Formula; Symmetry; Theory; Remark; Result
ordered FeS₀.₂₅Te₀.₇₅; No. 25; PET-OMat-S (machine-learned potential); doubtful: it relaxed to a cell whose proportions differ from the given one's by over 8%; "cell volume V (8 atoms) 179.1 Å³; volume per atom 22.39 Å³"
cubic barium metatitanate; -; SevenNet-l3i5+D3(BJ) (machine-learned potential); -; "volume of the conventional unit cell 64.39 Å³; number of atoms in the cell 5"
lead tin tetrafluoride (PbSnF₄); No. 4; r²SCAN; -; "cell volume V (Z = 2) 203.8 Å³; volume per atom 16.98 Å³"
Pd-Ag-Cd compound PdAg₂Cd; No. 123; r²SCAN; -; "unit cell volume 68.28 Å³; number of atoms in the cell 4"